{"formula": "TlWSbO₆", "sg": "Ima2, no. 46", "xc": "DFT (r2SCAN)", "conduction-band effective mass [m_e]": 2.30}
{"formula": "MgNi₂Sb", "sg": "Fm-3m, no. 225", "xc": "PBEsol+SOC", "superconducting gap Δ [meV]": 0.16, "superconducting gap spread [%]": 110, "London length λL [nm]": 44, "SC coherence length (ξ) [nm]": 560, "Sommerfeld constant γ including the electron-phonon factor (1 + λ) [mJ/(K² mol of formula units)]": 6.1, "DOS at EF summed over both spin channels [per eV per atom]": 0.42}
{"formula": "YCoAl₅", "sg": "P4/mmm, no. 123", "case": "+2% strain applied along the [100] axis", "xc": "OFR2", "theoretical energy band gap [eV]": 0.00}
{"formula": "Sr2LaZn6", "sg": "P6/mmm", "xc": "DFT (r2SCAN)", "imaginary part of the interband dielectric function at 3 eV": 3.5, "imaginary part of the interband dielectric function at 5 eV": 5.5}
{"formula": "HfRe2S3Se2Te", "sg": "Cm", "case": "-0.8% biaxial strain in the (001) plane", "xc": "rev-vdW-DF2", "average volume per atom [Å3/atom]": 20.2}
{"formula": "AlRuO₄", "sg": "P2₁/c, no. 14", "case": "Nᵢ defect", "xc": "DFT (r2SCAN)", "volume change on inserting one N atom [Å^3]": 12.5, "N-induced change in net cell magnetic moment (one atom added) [μ_B]": 0.99}
{"formula": "WPt", "sg": "Pmma", "xc": "DFT-PBEsol", "density of states within about 0.2 eV of the Fermi energy [states/eV per atom]": 0.660, "average Fermi velocity [10⁵ m/s]": 3.959, "arithmetic mean of the Voigt and Reuss shear moduli [GPa]": 164.6, "E_Hill [GPa]": 423.1, "ν_VRH": 0.285, "polycrystalline longitudinal elastic wave velocity vl [km/s]": 5.118}
{"formula": "a-In–Sn–Zn–Al–O (19.7 at.% In, 9.5 at.% Sn, 6.7 at.% Zn, 3.6 at.% Al and 60.6 at.% O)", "xc": "DFT (r2SCAN)", "remark": "a learned potential made the glass", "static relative permittivity εr": 15.105}
{"formula": "Ag₂GeSbTe₄", "sg": "P2/m, no. 10", "xc": "r²SCAN+rVV10", "Ag 4d PDOS at EF (states/eV/Ag atom)": 0.078, "Ge 4s PDOS at EF (states/eV/Ge atom)": 0.18, "Ge 4p PDOS at EF (states/eV/Ge atom)": 0.071, "Sb 5s PDOS at EF (states/eV/Sb atom)": 0.12, "Sb 5p PDOS at EF (states/eV/Sb atom)": 0.091, "Te 5s PDOS at EF (states/eV/Te atom)": 0.009}
{"formula": "AlTi₃N₄", "sg": "Pm-3m, no. 221", "case": "(210) face, AlTiN₂ termination above Ti₂N₂ and, on the other side, Ti₂N₂ termination above AlTiN₂", "xc": "DFT (r2SCAN)", "average surface formation energy [J/m2]": 2.16, "mean tensile surface stress averaged over in-plane directions [N/m]": 1.7}
{"formula": "V₅Pd₇", "sg": "C2/m, no. 12", "xc": "DFT-PBEsol", "average volume per atom [Å3/atom]": 13.8}
{"formula": "TbPt₂Sn", "sg": "P6₃/mmc, no. 194", "xc": "DFT (r2SCAN)", "ΔHf [eV atom⁻¹]": -1.09}
{"formula": "Hf₄O", "sg": "Fdd2, no. 43", "xc": "DFT (r2SCAN)", "imaginary part of the interband dielectric function at 0.5 eV": 29, "imaginary part of the interband dielectric function at 0.75 eV": 34, "imaginary part of the interband dielectric function at 1 eV": 32, "imaginary part of the interband dielectric function at 1.25 eV": 27, "imaginary part of the interband dielectric function at 1.5 eV": 22, "imaginary part of the interband dielectric function at 2 eV": 22}
{"formula": "Nb₅MoRu₂", "sg": "I4/mmm, no. 139", "xc": "DFT (r2SCAN)", "lightness in the CIE L*a*b* color space": 86, "color coordinate a*": -2, "color parameter b*": 5, "chroma C*": 6}
{"formula": "Rb₂TiBr₄I₂", "sg": "C2/m, no. 12", "xc": "DFT (r2SCAN)", "remark": "without LO-TO splitting", "highest Γ-point phonon frequency [1/cm]": 259}
{"formula": "PtIn₂Bi₂Se₂", "sg": "C2/m, no. 12", "xc": "r²SCAN+rVV10", "free-carrier plasma frequency [eV]": 3.25, "vF,rms [×10⁵ m/s]": 5.59, "electrical resistivity times electron MFP [×10⁻¹⁶ Ω m²]": 27.7, "ħω_p,min [eV]": 2.23, "ωp,max [eV]": 4.11, "ρ0λ along the best axis [×10⁻¹⁶ Ω m²]": 18.8}